Computed values

Within HSE06, Cu3MgV4O14 (P1) (temperature: 300) is found to have a four-phonon scattering rate normalized to the total rate for heat-carrying phonons at 300 K (BTE at the HSE06 level) of 27.9 % and a phonon mean free path at 50% cumulative lattice thermal conductivity at 300 K (BTE, HSE06) of 12.9 nm.